First-principles data

According to r²SCAN+U, CaCoF5 (C2/c) has a shear modulus of 31.6 GPa, a Young's modulus of 83.7 GPa, a Poisson ratio of 0.32, a density of 3.24 g/cm³, a hydrostatic bulk modulus of 78.5 GPa and a universal anisotropy index of 4.6.

According to r2SCAN meta-GGA, Y3Zn2Ga7 (Cmmm) has a shear modulus of 53.4 GPa, a Young's modulus of 131 GPa, a Poisson ratio of 0.23, a density of 6.40 g/cm³, a hydrostatic bulk modulus of 80.1 GPa and a universal anisotropy index of 0.08.

At the r2SCAN meta-GGA level, MnRh6Ga5 (Cmmm) shows a shear modulus of 91.2 GPa, a Young's modulus of 239 GPa, a Poisson ratio of 0.31, a density of 10.4 g/cm³, a hydrostatic bulk modulus of 208 GPa and a universal anisotropy index of 0.06.

At the r2SCAN meta-GGA level, SrY2Mg3 (P4/mmm) shows a shear modulus of 20.7 GPa, a Young's modulus of 51.7 GPa, a Poisson ratio of 0.25, a density of 3.07 g/cm³, a hydrostatic bulk modulus of 34.0 GPa and a universal anisotropy index of 1.9.

At the r2SCAN meta-GGA level, MnCoGa (I4mm) shows a shear modulus of 71.4 GPa, a Young's modulus of 186 GPa, a Poisson ratio of 0.30, a density of 7.94 g/cm³, a hydrostatic bulk modulus of 156 GPa and a universal anisotropy index of 1.6.

At the r2SCAN meta-GGA level, La3BO3N2 (Pnma) shows a shear modulus of 56.8 GPa, a Young's modulus of 149 GPa, a Poisson ratio of 0.31, a density of 6.43 g/cm³, a hydrostatic bulk modulus of 133 GPa and a universal anisotropy index of 0.23.

At the r²SCAN+U level, Ca3Fe2(SeO3)6 (R-3c) shows a shear modulus of 31 GPa and a Young's modulus of 78 GPa.

According to r2SCAN meta-GGA, URu2Si2 (I4/mmm) has a shear modulus of 92.4 GPa, a Young's modulus of 234 GPa, a Poisson ratio of 0.27, a density of 9.95 g/cm³, a hydrostatic bulk modulus of 168 GPa and a universal anisotropy index of 0.36. In the lab, it shows a density of 10.1 g/cm³ (body-centred tetragonal) and a bulk modulus of 137 GPa (fct, adiabatic, approximate).

At the DFT (PBEsol) level, MgZr3N4 (P63/mmc) shows a shear modulus of 152 GPa and a Young's modulus of 372 GPa.

At the r²SCAN+rVV10 level, TlErP2Se6 (P2_1) shows a shear modulus of 16.0 GPa, a Young's modulus of 40.6 GPa, a Poisson ratio of 0.27, a density of 5.88 g/cm³, a hydrostatic bulk modulus of 28.9 GPa and a universal anisotropy index of 0.60.

At the r2SCAN meta-GGA level, Sc5In2Al (I4/mmm) shows a shear modulus of 36.7 GPa, a Young's modulus of 93.6 GPa, a Poisson ratio of 0.28, a density of 4.49 g/cm³, a hydrostatic bulk modulus of 69.4 GPa and a universal anisotropy index of 2.7.

At the r²SCAN+U level, Ni3Mn2GeO8 (R3m) shows a shear modulus of 67 GPa and a Young's modulus of 178 GPa.

According to r2SCAN meta-GGA, Sr3B2S6 (C2/c) has a shear modulus of 22.3 GPa, a Young's modulus of 56.2 GPa, a Poisson ratio of 0.26, a density of 3.07 g/cm³, a hydrostatic bulk modulus of 39.1 GPa and a universal anisotropy index of 0.34.

At the r2SCAN meta-GGA level, Sc2RhGa (P4/mmm) shows a shear modulus of 42.7 GPa, a Young's modulus of 113 GPa, a Poisson ratio of 0.33, a density of 6.17 g/cm³, a hydrostatic bulk modulus of 110 GPa and a universal anisotropy index of 1.2.

According to r2SCAN meta-GGA, ε-VO(PO4) (Cc) has a shear modulus of 42.3 GPa, a Young's modulus of 102 GPa, a Poisson ratio of 0.21, a density of 3.29 g/cm³, a hydrostatic bulk modulus of 41.7 GPa and a universal anisotropy index of 2.8.

At the r²SCAN+rVV10 level, Pt3Te2 (R32) shows a shear modulus of 39 GPa and a Young's modulus of 106 GPa.

At the r2SCAN meta-GGA level, CaMg7Zn5 (Imm2) shows a shear modulus of 34.5 GPa, a Young's modulus of 84.4 GPa, a Poisson ratio of 0.22, a density of 3.54 g/cm³, a hydrostatic bulk modulus of 51.1 GPa and a universal anisotropy index of 0.07.

According to r2SCAN meta-GGA, Ga2SiO4F2 (Pnma) has a shear modulus of 89.6 GPa, a Young's modulus of 224 GPa, a Poisson ratio of 0.25, a density of 4.83 g/cm³, a hydrostatic bulk modulus of 149 GPa and a universal anisotropy index of 0.18.

According to r2SCAN meta-GGA, MgZr2Ni2 (P4/mbm) has a shear modulus of 48.4 GPa, a Young's modulus of 128 GPa, a Poisson ratio of 0.32, a density of 6.30 g/cm³, a hydrostatic bulk modulus of 118 GPa and a universal anisotropy index of 0.31.

At the r2SCAN meta-GGA level, ZrSn2O6 (Cmmm) shows a shear modulus of 98 GPa and a Young's modulus of 254 GPa.

At the r2SCAN meta-GGA level, Y3Sc2S7 (C2/m) shows a shear modulus of 45.6 GPa, a Young's modulus of 116 GPa, a Poisson ratio of 0.28, a density of 3.78 g/cm³, a hydrostatic bulk modulus of 86.0 GPa and a universal anisotropy index of 0.27.

According to r2SCAN meta-GGA, UNi4Sn (F-43m) has a shear modulus of 48.4 GPa, a Young's modulus of 132 GPa, a Poisson ratio of 0.36, a density of 11.4 g/cm³, a hydrostatic bulk modulus of 159 GPa and a universal anisotropy index of 0.20.

According to r2SCAN meta-GGA, TiVSi4 (P6_422) has a shear modulus of 149 GPa and a Young's modulus of 345 GPa.

According to r2SCAN meta-GGA, Sc2MgGaN (P4/mmm) has a shear modulus of 92.1 GPa, a Young's modulus of 216 GPa, a Poisson ratio of 0.17, a density of 4.07 g/cm³, a hydrostatic bulk modulus of 109 GPa and a universal anisotropy index of 0.06.